Simulation summary

Q: What does r2SCAN give for a trigonal Cr2S3(2-1-14) slab (terminated by 3 S over 4 Cr)?
A: The outer atoms move out from slab middle (S) is 0.01 Å.